Simulation summary

We ran r2SCAN+rVV10 on amorphous Hf0.4Y0.23Al0.21Zr0.16OxNy (N/(N+O) = 0.07) (remark: a learned potential made the glass; this method failed its lab check; its conductivities tend to be low) and found that its Allen-Feldman thermal conductivity at 300 K is 0.871 W/(m K) and its thermal diffusivity at 300 K is 0.350 mm²/s.
When the point defect Na_i in amorphous Te0.3333O0.6667 is calculated with hybrid DFT (HSE06) (remark: this method failed its lab check; a learned potential made the glass; the carrier often lies away from the defect), the standard deviation over sites of the transition level above valence band (+1/0) is 0.11 eV.
When InNi4Se8 [F-43m, #216] is calculated with hybrid DFT (HSE06), the computed gap of one spin is 1.43 eV.
We ran r2SCAN+rVV10 on C3H6N8O3 [P21/c, #14] and found that its electrons per atom (filled shells, C 2p) is 2.1, its band centre from the valence band top (filled shells, C 2p) is -5.76 eV, its electrons per atom (filled shells, H 1s) is 0.4, its band centre from the valence band top (filled shells, H 1s) is -7.91 eV, its electrons per atom (filled shells, O 2p) is 4.3 and its band centre from the valence band top (filled shells, O 2p) is -4.42 eV.